Simulation summary

Compound; Symmetry; Method; Result
ZrSi3O8; Immm, no. 71; DFT (PBEsol); "unit cell volume (24 atoms) 219.1 Å³; volume per atom 9.129 Å³"
NaBiSn2O6; P4mm, no. 99; r2SCAN meta-GGA; "volume of the conventional unit cell 135.0 Å³; number of atoms in the cell 10"
Ag4VAl3O8; R-3m, no. 166; PBE+U; "conventional cell volume (hexagonal axes) 535.7 Å³; number of formula units Z 3"
NaBS2O8; P1; r2SCAN meta-GGA; "volume of the unit cell 137.3 Å³; number of atoms in the cell 12; volume per atom 11.44 Å³"